Within r2SCAN meta-GGA, Ca1 N2 Sn1 (space group R-3m) is found to have an energy above the hull (EAH) of 0.0 meV atom⁻¹, a cohesive energy per atom of 4.33 eV/atom, a density of 5.94 g cm⁻³ and a formation energy E_f calculated with spin–orbit coupling (SOC) of -0.600 eV/atom. Within r2SCAN+U and HSE06, Fe1 O6 Sb1 Zr1 (space group P312) is found to have a longitudinal e_max of 0.01 C/m2, an effective d_33 along the optimum direction of 0.0 pC/N, a largest shear piezoelectric modulus d of 0.1 pC/N, a magnitude of d_h of 0.0 pC/N, a maximum g_33 over all directions of 0.1 mV m/N and a largest electromechanical coupling k_t² of 0.0 %.